Formula	Space group	Theory	Elastic shear modulus [GPa]	Tensile modulus [GPa]	Poisson's ratio	Calculated density [g/cc]	Hydrostatic bulk modulus [GPa]	Elastic anisotropy index Aᵁ
LaRuGeSi	P2_1/m	r2SCAN meta-GGA	59.1	152	0.29	7.18	118	0.66